DFT results

formula; space group; case; experimental value; method; result
ordered SrCuSb₀.₅As₀.₅; No. 187; -; -; r²SCAN; B0 58 GPa
CuLaOSb; No. 129; -; -; r²SCAN; "Bader partial charge averaged over La sites 1.98 e; Bader partial charge averaged over Cu sites 0.04 e; Bader partial charge averaged over Sb sites -0.67 e; Bader partial charge averaged over O sites -1.35 e"
CoSeY₂; No. 63; -; -; r²SCAN; DOS at the Fermi level 0.39 per eV per atom
La5ScZn6; Immm; -; -; r²SCAN; "EFG tensor eigenvalue Vzz for Sc 1.58 ×10²¹ V/m²; Sc-site field-gradient asymmetry parameter 0.60; magnitude of e²qQ/h at the Sc site 8.39 MHz; position of the highest-frequency peak in the scandium NQR spectrum 1.73 MHz"
manganese(II) chromate; No. 63; -; -; r2SCAN+U; "E_above_hull 68 meV/atom; crystal density 3.74 g cm⁻³"
CoGaLa₂; No. 11; -; -; r²SCAN; maximum integrated spin magnetization within an atomic sphere 1.39 μ_B
ordered Sc₀.₅In₀.₅N; No. 129; +0.75% biaxial strain parallel to (001); -; TPSSh; calculated energy band gap 1.25 eV
Ti6ZnGa; P4/mmm; -; -; r²SCAN; calculated energy band gap 0.00 eV
ZnPH; Cc; -; -; r²SCAN; "E_above_hull 67 meV/atom; E_coh 2.53 eV per atom; crystal density 3.26 g cm⁻³"
Al₄Mo; No. 87; -; Al4Mo (Cm): density 4.287 g/cm³ (X-ray); r²SCAN; "unit-cell parameter a 6.558 Å; length of lattice vector c 3.505 Å; crystal density 4.491 g cm⁻³; mean nearest-neighbour (NN) spacing 2.662 Å"
B₂OsTb; No. 62; -; -; r²SCAN; cell volume per atom 12.5 Å³/atom
Ag₂Br₅KNa₂; No. 12; -; -; r2SCAN+rVV10; "EFG tensor eigenvalue Vzz for K 0.87 ×10²¹ V/m²; K-site field-gradient asymmetry parameter 0.13; magnitude of e²qQ/h at the K site 1.27 MHz; position of the highest-frequency peak in the potassium NQR spectrum 0.638 MHz; EFG tensor eigenvalue Vzz for Na -0.102 ×10²¹ V/m²; Na-site field-gradient asymmetry parameter 0.84"
WTi3SSe7; P3m1; -; -; rVV10; "density of states N(E) averaged over approximately EF ± 0.4 eV 0.436 states/eV per atom; shear modulus (VRH average) 18.57 GPa; polycrystalline Young's modulus (Hill) 48.59 GPa; elastic stiffness constant C11 129.9 GPa; elastic stiffness constant C12 43.11 GPa; elastic stiffness constant C13 15.73 GPa"
gadolinium orthoaluminate; No. 167; -; -; r2SCAN shifted to the HSE06 gap; "photon energy hν at the 1 per micron onset of direct absorption 6.58 eV; calculated absorption onset energy minus bandgap 0.01 eV; photon energy hν at the 10 per micron onset of direct absorption 6.70 eV; direct optical absorption coefficient α at λ = 589 nm 0.00 per μm; ideal solar cell efficiency for a 0.5 μm thick absorber with direct absorption only 0.0 %"
ordered Ga₀.₅Al₀.₅BSb₂; No. 38; -; -; r²SCAN; "frequency of the lowest Γ-point optical mode (negative values denote imaginary frequencies) 57.10 cm-1; Tr(κL)/3 at room temperature 38.31 W/mK; directionally averaged lattice thermal conductivity at room temperature without isotope scattering 40.39 W/mK"
B₄BaO₁₂Sb₂; No. 15; -; -; r²SCAN; static εr 9.1